| compound | symmetry | system | functional | remark | result |
|---|---|---|---|---|---|
| tetragonal Ga2SbSc5 | I4/mcm, #140 | - | r2SCAN+rVV10 | - | shear modulus μ 45 GPa; Young's modulus 113 GPa |
| monoclinic Pt2Rh3Ru4 | C2/m, #12 | - | r2SCAN | - | stiffness coefficient c46 3.8 GPa |
| TaCr2 | Fd-3m | +2.25% biaxial strain in the (111) plane | optB88-vdW | - | minimum optical phonon frequency ω_min at the Γ point (imaginary modes negative) 138.1 1/cm |
| rhombohedral CdPb4STe4 | R-3m, #166 | at 4 GPa | CHGNet 0.3.0 (machine-learned potential) | without LO-TO splitting | highest-frequency Γ mode without LO–TO splitting 143 1/cm |
| monoclinic bismuth(III) selenite | P21/c, #14 | small electron polaron | r2SCAN | - | stabilisation energy of the self-trapped state 1.30 eV; trap level below the conduction band edge 3.30 eV; structural distortion energy ΔE_dist 2.00 eV; hopping barrier 0.92 eV |
| monoclinic CsLuO7P2 | P21/c, #14 | - | r2SCAN | - | stiffness coefficient c46 -1.5 GPa |
| hexagonal B8Nb7Ru6 | P6/m, #175 | - | r2SCAN | - | heat of formation -0.67 eV atom⁻¹ |
| tetragonal copper indium selenide | I-42m, #121 | - | r2SCAN+rVV10 | - | phonon free energy Fph(50 K) 24 meV atom⁻¹; phonon free energy Fph(100 K) 17 meV atom⁻¹; phonon free energy Fph(200 K) -10 meV atom⁻¹; phonon free energy Fph(298 K) -47 meV atom⁻¹; phonon free energy Fph(600 K) -206 meV atom⁻¹; phonon free energy Fph(1000 K) -477 meV atom⁻¹ |
| rhombohedral CeNaTe2 | R-3m, #166 | - | r2SCAN+rVV10 | - | average electron effective mass 16.00 mₑ |
| Sc4Ni5Si | P4/m | (211) surface | RPBE | on (211), next to Ni and Sc, at a higher saddle than the lowest, with the bond at 1.20 Å | ETS for N2 dissociation in RPBE 0.13 eV |
| tetragonal Al3Fe2Pt | P4/mmm, #123 | - | r2SCAN | - | E above hull 132 meV atom⁻¹; E_coh 4.76 eV atom⁻¹; density 8.31 g cm⁻³; formation enthalpy with spin-orbit coupling -0.454 eV atom⁻¹ |
| tetragonal ordered YPd2Ga0.5Al1.5 | P-4m2, #115 | - | r2SCAN | - | worst-axis resistivity scaling figure of merit ρ0 × λ 20.6 ×10⁻¹⁶ Ω m² |